Computed values

compound, space group, case, theory, result
InSbTe3, R3m, mobile holes (h⁺), HSE06 + spin-orbit coupling, (S²σ/τ)_max at room temperature 8.0 ×10¹⁰ W/(m K² s); (S²σ/τ)_max at T = 600 K 26 ×10¹⁰ W/(m K² s); (S²σ/τ)_max at T = 900 K 50 ×10¹⁰ W/(m K² s)
Y6Au2TeSe3, C2/m, -, HSE06, theoretical bandgap energy 0.00 eV